monoclinic Ru$_4$Rh$_2$Pt$_3$ (space group C2/m); r²SCAN; unscreened plasma energy of free electrons: 5.64 eV; least unscreened plasma energy over polarisations: 5.41 eV; plasmonic quality −ε1/ε2 at 633 nm: 0.82; sunlight absorbed by an opaque piece: 20 %; daylight through a 10 nm film: 8 %; width of hyperbolic range: 0.00 eV
trigonal MgGa$_2$Ge$_2$ (space group P-3m1); r²SCAN; unscreened plasma energy of free electrons: 3.85 eV; least unscreened plasma energy over polarisations: 3.12 eV; lowest plasmon: 14.78 eV; sunlight absorbed by an opaque piece: 46 %; daylight through a 10 nm film: 11 %; width of hyperbolic range: 0.00 eV
orthorhombic HoIrGe$_2$ (space group Immm); r²SCAN; unscreened plasma energy of free electrons: 3.33 eV; least unscreened plasma energy over polarisations: 2.38 eV; lowest plasmon: 18.02 eV; sunlight absorbed by an opaque piece: 51 %; daylight through a 10 nm film: 30 %; width of hyperbolic range: 0.00 eV
SrRuZn3 (space group Pm-3m); r²SCAN; unscreened plasma energy of free electrons: 4.09 eV; lowest plasmon: 12.34 eV; sunlight absorbed by an opaque piece: 48 %; daylight through a 10 nm film: 52 %; mean interband ε2 from 800 to 2500 nm: 22
tetragonal BaAgSn$_3$ (space group I4mm); r²SCAN; unscreened plasma energy of free electrons: 4.61 eV; least unscreened plasma energy over polarisations: 2.00 eV; lowest plasmon: 10.99 eV; plasmonic quality −ε1/ε2 at 633 nm: 0.01; sunlight absorbed by an opaque piece: 39 %; daylight through a 10 nm film: 23 %
Li2Mg3Au2Cd (space group P-4m2); r²SCAN; unscreened plasma energy of free electrons: 7.18 eV; least unscreened plasma energy over polarisations: 6.93 eV; lowest plasmon: 2.66 eV; width of clear window above plasmon: 0.00 eV; plasmonic quality −ε1/ε2 at 633 nm: 3.7; sunlight absorbed by an opaque piece: 21 %
tetragonal Zr$_2$Pd$_9$Bi (space group P4/mmm); r²SCAN; unscreened plasma energy of free electrons: 2.50 eV; least unscreened plasma energy over polarisations: 1.49 eV; sunlight absorbed by an opaque piece: 42 %; daylight through a 10 nm film: 11 %; width of hyperbolic range: 0.00 eV; mean interband ε2 from 800 to 2500 nm: 33
rhombohedral Sr$_2$Pd$_6$SnAs (space group R-3m); r²SCAN; unscreened plasma energy of free electrons: 3.16 eV; least unscreened plasma energy over polarisations: 2.42 eV; lowest plasmon: 9.92 eV; plasmonic quality −ε1/ε2 at 633 nm: 0.01; sunlight absorbed by an opaque piece: 47 %; daylight through a 10 nm film: 30 %
TbRu2Ge2 (space group I4/mmm); r²SCAN; unscreened plasma energy of free electrons: 4.41 eV; least unscreened plasma energy over polarisations: 3.79 eV; lowest plasmon: 15.40 eV; sunlight absorbed by an opaque piece: 50 %; daylight through a 10 nm film: 30 %; width of hyperbolic range: 0.00 eV
tetragonal ZnGaAl$_5$ (space group P4/mmm); r²SCAN; unscreened plasma energy of free electrons: 9.75 eV; least unscreened plasma energy over polarisations: 8.92 eV; lowest plasmon: 14.68 eV; plasmonic quality −ε1/ε2 at 633 nm: 1.0; sunlight absorbed by an opaque piece: 14 %; daylight through a 10 nm film: 8 %
orthorhombic ZnGa (space group Cmcm); r²SCAN; unscreened plasma energy of free electrons: 9.26 eV; least unscreened plasma energy over polarisations: 8.28 eV; lowest plasmon: 13.30 eV; plasmonic quality −ε1/ε2 at 633 nm: 1.1; sunlight absorbed by an opaque piece: 16 %; daylight through a 10 nm film: 8 %
rhombohedral Ca$_3$Mg$_2$Al$_7$ (space group R-3m); r²SCAN; unscreened plasma energy of free electrons: 4.82 eV; least unscreened plasma energy over polarisations: 4.17 eV; lowest plasmon: 12.88 eV; plasmonic quality −ε1/ε2 at 633 nm: 0.25; sunlight absorbed by an opaque piece: 32 %; daylight through a 10 nm film: 18 %
ScTaPd6 (space group P4/mmm); r²SCAN; unscreened plasma energy of free electrons: 2.31 eV; least unscreened plasma energy over polarisations: 2.10 eV; lowest plasmon: 9.34 eV; sunlight absorbed by an opaque piece: 42 %; daylight through a 10 nm film: 8 %; width of hyperbolic range: 0.00 eV
cubic ScAu$_2$Al (space group Fm-3m); r²SCAN; unscreened plasma energy of free electrons: 6.25 eV; lowest plasmon: 12.67 eV; plasmonic quality −ε1/ε2 at 633 nm: 0.79; sunlight absorbed by an opaque piece: 36 %; daylight through a 10 nm film: 37 %; mean interband ε2 from 800 to 2500 nm: 26
rhombohedral SrNi$_3$ (space group R-3m); r²SCAN; unscreened plasma energy of free electrons: 4.06 eV; least unscreened plasma energy over polarisations: 1.94 eV; lowest plasmon: 7.17 eV; plasmonic quality −ε1/ε2 at 633 nm: 0.23; sunlight absorbed by an opaque piece: 43 %
tetragonal La$_2$RuAu (space group P4/mmm); r²SCAN; unscreened plasma energy of free electrons: 4.45 eV; least unscreened plasma energy over polarisations: 4.25 eV; lowest plasmon: 11.18 eV; sunlight absorbed by an opaque piece: 43 %; daylight through a 10 nm film: 20 %; width of hyperbolic range: 0.00 eV
orthorhombic Ca$_4$Ag$_3$In (space group Pmm2); r²SCAN; unscreened plasma energy of free electrons: 3.67 eV; least unscreened plasma energy over polarisations: 3.01 eV; lowest plasmon: 10.14 eV; plasmonic quality −ε1/ε2 at 633 nm: 1.0; sunlight absorbed by an opaque piece: 30 %; daylight through a 10 nm film: 43 %
CaCu5Si2 (space group Immm); r²SCAN; unscreened plasma energy of free electrons: 5.81 eV; least unscreened plasma energy over polarisations: 5.45 eV; lowest plasmon: 15.48 eV; plasmonic quality −ε1/ε2 at 633 nm: 0.88; sunlight absorbed by an opaque piece: 33 %; daylight through a 10 nm film: 41 %
hexagonal Sc$_3$Ir$_2$PdSn$_3$ (space group P-62m); r²SCAN; unscreened plasma energy of free electrons: 2.35 eV; least unscreened plasma energy over polarisations: 1.43 eV; lowest plasmon: 13.36 eV; sunlight absorbed by an opaque piece: 48 %; daylight through a 10 nm film: 24 %; width of hyperbolic range: 0.00 eV
hexagonal La$_2$Ni$_3$Si (space group P6$_3$/mmc); r²SCAN; unscreened plasma energy of free electrons: 2.24 eV; least unscreened plasma energy over polarisations: 2.01 eV; lowest plasmon: 13.63 eV; sunlight absorbed by an opaque piece: 41 %; daylight through a 10 nm film: 17 %; width of hyperbolic range: 0.00 eV
tetragonal Nb$_2$Ga (space group I4/mcm); r²SCAN; unscreened plasma energy of free electrons: 3.86 eV; least unscreened plasma energy over polarisations: 3.52 eV; lowest plasmon: 6.27 eV; sunlight absorbed by an opaque piece: 41 %; daylight through a 10 nm film: 18 %; width of hyperbolic range: 0.00 eV
tetragonal Ti$_3$Rh$_4$Zn (space group P4/mmm); r²SCAN; unscreened plasma energy of free electrons: 4.01 eV; least unscreened plasma energy over polarisations: 2.47 eV; lowest plasmon: 10.92 eV; sunlight absorbed by an opaque piece: 46 %; daylight through a 10 nm film: 23 %; width of hyperbolic range: 0.00 eV
orthorhombic RuSbTe (space group Pmn2$_1$); r²SCAN; unscreened plasma energy of free electrons: 2.82 eV; least unscreened plasma energy over polarisations: 2.32 eV; lowest plasmon: 19.16 eV; sunlight absorbed by an opaque piece: 57 %; daylight through a 10 nm film: 27 %; width of hyperbolic range: 0.00 eV
hexagonal IrInGa (space group P-62m); r²SCAN; unscreened plasma energy of free electrons: 4.71 eV; least unscreened plasma energy over polarisations: 4.49 eV; lowest plasmon: 16.50 eV; plasmonic quality −ε1/ε2 at 633 nm: 0.24; sunlight absorbed by an opaque piece: 36 %; daylight through a 10 nm film: 24 %